Calculated properties

Crystal & Symmetry & System & Functional & Remark & Seebeck coefficient at 600 K and a carrier concentration of 1e+18 cm⁻³ [uV/K] & Seebeck coefficient at 600 K and a carrier concentration of 1e+19 cm⁻³ [uV/K] & Seebeck coefficient at 600 K and a carrier concentration of 1e+20 cm⁻³ [uV/K] & Seebeck coefficient at 600 K and a carrier concentration of 1e+21 cm⁻³ [uV/K] \\
\hline
delafossite copper aluminum dioxide & R$\bar{3}$m & positive charge carriers (holes) & HSE06+SOC & - & 863 & 665 & 466 & 267 \\
CaV$_2$O$_2$F$_8$ & C2/m & positive charge carriers (holes) & r2SCAN+SOC & - & 829 & 631 & 433 & 237 \\
barium monosulfide (BaS) & Pm$\bar{3}$m & free carriers (electrons) & r2SCAN+SOC & - & -563 & -366 & -180 & -56 \\
Ba$_3$Ti$_2$O$_7$ & I4/mmm & free carriers (electrons) & HSE06+SOC & - & -604 & -406 & -213 & -51 \\
Ba$_3$SrNb$_2$O$_9$ & P6$_3$/mmc & positive charge carriers (holes) & HSE06+SOC & - & 722 & 524 & 327 & 147 \\
Na$_2$Mg$_2$FeH$_8$ & Pbam & positive charge carriers (holes) & HSE06+SOC & The holes are so heavy that they may hop rather than move in bands, which the calculation assumes & 822 & 624 & 426 & 232 \\
ZnGa4As4S & R3m & holes & r2SCAN+SOC & The undoped crystal's own electrons and holes change the coefficient by 10 μV/K or more up to 10¹⁸ per cm³ at 900 K, and the second set's often at heavier doping and lower temperature too. Those values hang on the gap, and on giving electrons and holes the same relaxation time. r2SCAN usually makes a gap too narrow. HSE06 gives these bands a gap of 1.32 eV & 483 & 291 & 141 & 55 \\
BaSr$_2$Hf$_2$O$_7$ & I4/mmm & positive charge carriers (holes) & r2SCAN+SOC & - & 761 & 563 & 367 & 192 \\